Calculated properties

When triclinic KSrTaO₄ (P1) is calculated with HSE, the calculated band gap is 5.27 eV.
When Rh2H3 (P-4m2) is calculated with GGA-PBEsol, the calculated band gap is 0.00 eV.
We ran HSE on monoclinic KVCl₆ (C2/c) and found that its calculated band gap is 1.77 eV.
We ran GGA-PBE on rhombohedral Ce₂Pd₆Cu₁₁ (R3̄m) and found that its calculated band gap is 0.00 eV.
We ran vdW-DF-cx on tetragonal MgAl₂GeN₄ (I4̄) (on the lattice of MgGa2GeN4) and found that its calculated band gap is 2.49 eV.
When orthorhombic LiNi₃O₄ (Cmmm) is calculated with r2SCAN+U, the calculated band gap is 0.00 eV.
When rhombohedral ZrSiC₂ (R3m) (+2.25% uniaxial strain along [0001]) is calculated with GGA-PBE, the calculated band gap is 0.92 eV.
When ZnBe2N2 (I-4m2) is calculated with HSE, the calculated band gap is 2.68 eV.
We ran HSE on triclinic Li₂TiGeO₅ (P1) and found that its calculated band gap is 5.45 eV.
When anatase TiO₂ is calculated with GFN1-xTB (tight binding), the calculated band gap is 1.72 eV. Experiment gives it a band gap of 3.2 eV (anatase).
When orthorhombic CoO (Pbca) is calculated with r2SCAN+U, the calculated band gap is 1.27 eV.
We ran HSE on orthorhombic K₂PdO₂ (Immm) and found that its calculated band gap is 3.31 eV.